{"formula": "TiTaO4", "sg": "I41md", "xc": "r2SCAN+DMFT at 600 K with no U on the anions", "photon energy at which an insulator's DMFT absorption coefficient reaches 5 μm⁻¹ [eV]": 1.5, "solar-weighted absorptance of the 200-nm-thick insulator film from dynamical mean-field theory [%]": 48, "DMFT absorption coefficient at 633 nm [per μm]": 4.9, "DMFT-calculated reflectivity R at λ = 633 nm [%]": 17}